Ho3Cu4Sn4 in Immm by r²SCAN → states at the Fermi level per eV per atom of its element (Ho 5d) 0.34, states at the Fermi level per eV per atom of its element (Cu 3d) 0.062, states at the Fermi level per eV per atom of its element (Sn 5s) 0.011, states at the Fermi level per eV per atom of its element (Sn 5p) 0.16
tetragonal Hf5Te4(110) on a cubic ThN(100) substrate by r2SCAN+rVV10 → work of separation 1.70 J/m², shortest distance across 2.24 Å, contact potential 1.05 eV
γ-Ca2GeO4, Ca vacancy defect (v_{Ca}), Wyckoff position 4a at (0, 0, 0), chemical potentials most favourable to the defect by r2SCAN with HSE06 band edges (remark: further charges may be stable) → formation energy with Fermi level at valence band top (charge +2) 2.77 eV, formation energy with Fermi level at valence band top (charge +1) 3.42 eV, formation energy with Fermi level at valence band top (charge 0) 4.55 eV, formation energy with Fermi level at valence band top (charge -1) 5.28 eV, formation energy with Fermi level at valence band top (charge -2) 7.68 eV
Na3Np2PuSe6 in C2/m by HSE06 → calculated least direct gap 1.68 eV